r2SCAN+rVV10 with HSE06 band edges predicts that an As_Se center in TlSbP2Se6 (No. 4) (2a site at x = 0.15, y = 0.41, z = 0.52, growth conditions giving the lowest defect formation energy) has a charge-state -1 formation energy (EF at the VB maximum) of 1.26 eV.

r2SCAN with HSE06 band edges gives a C_Si center in 4H-SiC (No. 186) (2a site at x = 0, y = 0, z = 0, growth conditions giving the lowest defect formation energy) a charge-state 0 formation energy (EF at the VB maximum) of 3.27 eV.